According to r2SCAN+rVV10, a (011)-oriented surface of monoclinic CdC6O4Cl2·3H2O (C2/c) (top layer O (out of OH), then H (out of OH) and Cl, from the bulk band edges) has a surface IP of 6.58 eV.
According to HSE06, a (010)-oriented surface of monoclinic Fe2K4O5 (P2_1/c) (top layer O, then O and KFe, from the bulk band edges) has a surface IP of 4.59 eV.
According to r2SCAN, the (100) surface of K2NHS2O6 (C2/c) has a surface IP of 6.15 eV.
According to HSE06, a (10-11)-oriented surface of rhombohedral RuMgLa2O6 (R-3) (top layer half a plane of Ru, then O, from the bulk band edges) has a surface IP of 4.44 eV.
According to r2SCAN+rVV10, a (100)-oriented surface of monoclinic IrAsS4 (C2/m) (top layer S, then S and IrAs, from the bulk band edges) has a surface IP of 6.01 eV.
At the r2SCAN level, the (010) surface of MgCd3S2Te2 (Cm) (6.5 Å film) shows a surface IP of 5.81 eV.
At the r2SCAN level, a (11-20)-oriented surface of hexagonal CuHo3SiS7 (P6_3) (top layer Ho, then HoS, from the bulk band edges) (remark: 4f levels left out) shows a surface IP of 4.60 eV.
At the r2SCAN+U level, a (01-12)-oriented surface of rhombohedral TiHfF6 (R-3m) (top layer F, then HfTiF4, from the bulk band edges) shows a surface IP of 4.21 eV.